Within r2SCAN linear response, MnNi5 (Cmmm) (transition: Curie) is found to have a linear-response mean-field estimate of the Curie point of 1474 K, a θCW (linear response) of 1474 K and a width of the magnon spectrum calculated by linear response of 145 meV.